DFT results

formula & symmetry & method & result \\
\hline
Bi$_{2}$O$_{2}$Te & I4/mmm, #139 & hybrid DFT (HSE06) & unit cell volume (Z = 2) 200.8 Å³ \\
FeSi-type RuSi & - & MACE-MPA-0 (machine-learned potential) & unit cell volume 105.3 Å³; number of atoms in the cell 8 \\
strontium oxide (SrO$_{2}$) & C2/c, #15 & hybrid DFT (HSE06) & unit cell volume 181.7 Å³; number of atoms in the cell 12 \\
silver copper aluminum telluride (AgCu$_{2}$AlTe$_{4}$) & I-42m, #121 & hybrid DFT (HSE06) & unit cell volume (16 atoms) 445.5 Å³ \\
Ti-Cd-Cu compound Ti$_{6}$CdCu$_{2}$ & Fmmm, #69 & MACE-MPA-0 (machine-learned potential) & unit cell volume (Z = 4) 587.9 Å³; volume per atom 16.33 Å³ \\
Sr2TiPtO6 & I4/m & hybrid DFT (HSE06) & unit cell volume (Z = 2) 239.1 Å³ \\
TaNbWC3 & P3m1 & DFT (r2SCAN) & unit cell volume (Z = 1) 65.54 Å³ \\
C40 TaSi2 & P6422 & DFT (r2SCAN) & unit cell volume 129.7 Å³; number of atoms in the cell 9 \\
Fe$_{2}$Ba$_{3}$GeO$_{9}$ & P-3m1, #164 & DFT (PBEsol) & unit cell volume 179.1 Å³; number of formula units Z 1 \\
Th-Ir-Pt-Ga compound Th$_{3}$IrPt$_{2}$Ga$_{3}$ & P-62m, #189 & DFT (r2SCAN) & unit cell volume 189.5 Å³; number of atoms in the cell 9; volume per atom 21.06 Å³ \\
Ta-Mo compound Ta$_{2}$Mo$_{5}$ & C2/m, #12 & hybrid DFT (HSE06) & unit cell volume 224.6 Å³; number of formula units Z 2 \\
LaCBr & C2/m, #12 & r²SCAN+rVV10 & unit cell volume 302.3 Å³; number of formula units Z 4 \\
CuAlTi2O6 & R3 & DFT (PBE) & unit cell volume (hexagonal axes) 301.5 Å³; number of atoms in the cell 30 \\
barium tantalum oxide (BaTa$_{2}$O$_{6}$) & Pbam, #55 & DFT (r2SCAN) & unit cell volume (18 atoms) 249.5 Å³; volume per atom 13.86 Å³ \\
SnCu$_{2}$SiAs$_{4}$ & I-42m, #121 & hybrid DFT (HSE06) & unit cell volume (16 atoms) 353.6 Å³ \\
Ni-Ag-Cu compound NiAgCu$_{2}$ & P4mm, #99 & DFT (PBEsol) & unit cell volume (Z = 1) 49.61 Å³; volume per atom 12.40 Å³ \\
Fe-Co-Pd compound Fe$_{8}$Co$_{7}$Pd & P4/mmm, #123 & EAM (force field) & unit cell volume (Z = 1) 185.3 Å³ \\
lithium titanium fluoride (Li$_{2}$TiF$_{6}$) & P-31m, #162 & TM & unit cell volume 89.33 Å³; number of formula units Z 1; volume per atom 9.926 Å³ \\
yttrium aluminum selenide (YAlSe$_{3}$) & Cm, #8 & r²SCAN+rVV10 & unit cell volume 552.6 Å³; number of atoms in the cell 20; volume per atom 27.63 Å³ \\
Li$_{6}$KAsS$_{2}$ & R-3m, #166 & DFT (r2SCAN) & unit cell volume (hexagonal axes, 30 atoms) 501.6 Å³ \\
ThCr2Si2-type Pd$_{2}$BaAs$_{2}$ & - & rev-vdW-DF2 & unit cell volume 212.0 Å³; number of formula units Z 2 \\
CrCs$_{4}$SbO$_{5}$ & Cm, #8 & PBE+U & unit cell volume 642.8 Å³; number of atoms in the cell 22 \\
SnZr$_{2}$AsTe$_{2}$ & P-4m2, #115 & rVV10 & unit cell volume (Z = 1) 146.1 Å³ \\
platinum lead silicide (Pt$_{4}$Pb$_{2}$Si) & I4/mmm, #139 & DFT (r2SCAN) & unit cell volume (Z = 2) 293.7 Å³; volume per atom 20.98 Å³ \\
nickel copper arsenide (NiCuAs$_{2}$) & P-3m1, #164 & DFT (PBEsol) & unit cell volume 58.96 Å³; number of formula units Z 1 \\
Mn$_{3}$O$_{2}$F$_{2}$ & C2, #5 & r²SCAN+U & unit cell volume (Z = 2) 178.4 Å³; volume per atom 12.74 Å³ \\
Y-Pt-Ga compound Y$_{4}$Pt$_{7}$Ga$_{6}$ & Im-3m, #229 & DFT (r2SCAN) & unit cell volume (Z = 2) 606.9 Å³ \\
Ga$_{2}$SeO$_{6}$ & P4$_{2}$/mnm, #136 & r²SCAN+rVV10 & unit cell volume 171.9 Å³; number of atoms in the cell 18 \\
cesium lithium mercury selenide (CsLiHgSe$_{2}$) & I-4m2, #119 & DFT (r2SCAN) & unit cell volume (Z = 2) 288.7 Å³; volume per atom 28.87 Å³ \\
CuCrSeTe & P3m1, #156 & MACE-MPA-0 (machine-learned potential) & unit cell volume (Z = 1) 79.59 Å³ \\
FeSN & Pmn2$_{1}$, #31 & DFT (r2SCAN) & unit cell volume (6 atoms) 61.63 Å³ \\
platinum germanide (PtGe$_{2}$) & Pnnm, #58 & DFT (r2SCAN) & unit cell volume 106.3 Å³; number of formula units Z 2 \\